orthorhombic Ru5Al6Ge (Immm, no. 71), 99Ru Mössbauer spectroscopy | DFT-r2SCAN | mean isomer shift against Ru metal -0.45 mm/s